Computed values

At the r2SCAN+rVV10 level, orthorhombic CsBaCl<sub>3</sub> (space group Cmcm, orthorhombic) shows a total spin moment of 0.00 μB per formula unit.

At the DFT-PBE level, hexagonal Ca<sub>3</sub>TiCAs<sub>2</sub> (space group P-6m2, hexagonal) (remark: not the ground state) shows a net magnetic moment of 1.21 μB/formula unit.

At the r2SCANh level, BaFeTeO6 (space group C2) (remark: the magnetic order is undecided) shows a net magnetic moment of 0.00 μB per formula unit.

At the TM level, tetragonal Sr<sub>2</sub>TiRuO<sub>6</sub> (space group I4/m, tetragonal) shows a magnetic moment of 2.0 μB/formula unit.